DFT results

At the DFT (r2SCAN) level, Sc4HfTiO10 (space group Amm2) shows a cell volume V of 416.0 Å³, a number of formula units Z of 2 and a volume per atom of 13.00 Å³. According to r2SCAN+SOC, trigonal MoRu (space group P-3m1) has a cell volume V (8 atoms) of 117.6 Å³. At the Tersoff (force field) level, monoclinic Ge11Si (space group Cm) shows a cell volume V of 537.4 Å³ and a number of formula units Z of 2. According to DFT (LDA), Ta2NbGe6 (space group C222) has a cell volume V (Z = 2) of 280.9 Å³. According to DFT (PBEsol), monoclinic Li2BaCd2SiGe (space group C2/m) has a cell volume V of 608.9 Å³ and a number of atoms in the cell of 28. At the hybrid DFT (HSE06) level, orthorhombic LiLa4CuO8 (space group Cmmm) shows a cell volume V (Z = 2) of 362.3 Å³. At the DFT (r2SCAN) level, monoclinic Pd8Sn2Bi (space group C2/m) shows a cell volume V of 373.8 Å³ and a number of atoms in the cell of 22. According to SevenNet-l3i5 (machine-learned potential), K2AuLiS2 (space group C2/m) has a cell volume V of 364.0 Å³ and a number of atoms in the cell of 12. According to hybrid DFT (HSE06), BGO (Bi4Ge3O12) has a cell volume V (76 atoms) of 1192 Å³ and a volume per atom of 15.69 Å³. According to hybrid DFT (HSE06), tetragonal Sc2RuCu2 (space group I4/mmm) has a cell volume V of 157.5 Å³ and a number of formula units Z of 2. At the DFT (PBEsol) level, tetragonal Cs3AuI2 (space group I4/mmm) shows a cell volume V (12 atoms) of 630.2 Å³. According to DFT (PBE), tetragonal Cu2CdSnTe4 (space group I-42m) has a cell volume V (16 atoms) of 509.9 Å³. According to r2SCAN+rVV10, YBrF2 (space group R-3m) has a cell volume V (hexagonal axes) of 418.3 Å³, a number of atoms in the cell of 24 and a volume per atom of 17.43 Å³. According to PET-OMAD-S (machine-learned potential), monoclinic Ti3VMoC5 (space group Cm) has a cell volume V (Z = 2) of 193.5 Å³. According to r2SCAN+rVV10, hexagonal HgNiSe2 (space group P6_3/m) has a cell volume V of 601.2 Å³ and a number of atoms in the cell of 24. At the PBE+D3(BJ) level, monoclinic HfZrS3Se (space group Cm) shows a cell volume V of 268.6 Å³ and a number of formula units Z of 2. According to r2SCANh, rhombohedral Sc3CrO6 (space group R-3) has a cell volume V (hexagonal axes, 60 atoms) of 676.8 Å³ and a volume per atom of 11.28 Å³. According to PET-OMAD-S (machine-learned potential), CdMg3S2Se2 (space group P3m1) has a cell volume V of 198.4 Å³ and a number of formula units Z of 1. According to r2SCAN+rVV10, rhombohedral Cs6ZnSb2Te (space group R-3m) has a cell volume V (hexagonal axes) of 1606 Å³ and a number of atoms in the cell of 30. At the hybrid DFT (HSE06) level, cubic NpP (space group Pm-3m) shows a cell volume V of 42.34 Å³ and a number of formula units Z of 1. According to DFT (PBEsol), orthorhombic Hf3ZrO8 (space group Cmmm) has a cell volume V of 257.4 Å³, a number of formula units Z of 2 and a volume per atom of 10.72 Å³. According to N12, TaNb2Mo3Al2 (space group C2) has a cell volume V of 254.3 Å³ and a number of formula units Z of 2. According to rev-vdW-DF2, trigonal SrPbHg2O2S2 (space group P3m1) has a cell volume V of 181.6 Å³ and a number of formula units Z of 1. According to r2SCAN+U, tetragonal CsAcMo2O7 (space group P4/mmm) has a cell volume V of 170.6 Å³, a number of atoms in the cell of 11 and a volume per atom of 15.51 Å³. According to r2SCAN+rVV10, monoclinic KBaInP2 (space group C2/m) has a cell volume V of 607.4 Å³, a number of atoms in the cell of 20 and a volume per atom of 30.37 Å³. According to SevenNet-0 (machine-learned potential), MgPtF6 (space group P-31c) has a cell volume V (Z = 2) of 205.0 Å³ and a volume per atom of 12.81 Å³. According to MEAM (force field), orthorhombic CoAl7 (space group Pmmm) has a cell volume V (Z = 1) of 122.0 Å³ and a volume per atom of 15.25 Å³. At the HSEsol level, tetragonal BaHfN2 (space group P4/nmm) shows a cell volume V of 139.6 Å³ and a number of atoms in the cell of 8. At the r2SCAN+rVV10 level, trigonal TaSeS (space group P3m1) shows a cell volume V of 62.22 Å³ and a number of formula units Z of 1. At the PET-OMAD-S (machine-learned potential) level, trigonal Cd3S2Se (space group P3m1) shows a cell volume V (12 atoms) of 310.1 Å³ and a volume per atom of 25.84 Å³. According to hybrid DFT (HSE06), CaMgAu2 (space group P4/mmm) has a cell volume V of 83.84 Å³ and a number of formula units Z of 1. According to DFT (r2SCAN), tetragonal MoC (space group I4_1md) has a cell volume V (8 atoms) of 82.72 Å³.